DFT-r2SCAN run on CaSc4O6 (space group Cmcm) finished: C_abs/V of a small sphere in water (400–700 nm) = 27 μm²/μm³, C_abs/V of a small sphere in water (700–1350 nm) = 23 μm²/μm³
DFT (LDA) run on Pb₃SnSe₂S₂ (space group No. 12) finished: bulk modulus K = 62 GPa
r2SCAN+U+rVV10 run on Mn₂SnCl₆ (space group No. 162) finished: electron band mass = 1.40 m_e
r2SCAN+rVV10 run on Cu(111)/Nb₂C(011̄1) interface finished: interfacial cleavage energy = 3.26 J m-2, interfacial work of adhesion (bounded above by 2γ of the metal) = 3.26 J m-2, θc = 41 deg, interfacial distance = 2.13 angstrom